Computed values

| Formula | Space group | System | Theory | Result |
|---|---|---|---|---|
| NdCsO2 | R-3m | at a pressure of 4 GPa | HSE06 | calculated energy band gap 3.12 eV |
| AlCa3P3 | Pnma | (001) slab, terminated by half a plane of Ca, with Ca beneath | r2SCAN | shift of the outer Ca atoms toward the vacuum, relative to the slab midplane -0.31 angstrom |